Crystal	Symmetry	Case	Theory	ΔM_tot per vacancy [μ_B]
Mg2Ti3O8	P63mc	neutral Ti vacancy	DFT (r2SCAN)	2
Y7Cu3Te12	P1	neutral vacancy on the Te sublattice	r2SCAN+rVV10	0.00
Ca10As2S7	P2_1/c	neutral vacancy on the S sublattice	DFT (r2SCAN)	0.00
VSiO3	C2/c	neutral vacancy on the Si sublattice	r2SCAN+U	0.95
Lu2CdSe4	Fd-3m	neutral Se vacancy	r2SCAN+rVV10	0.00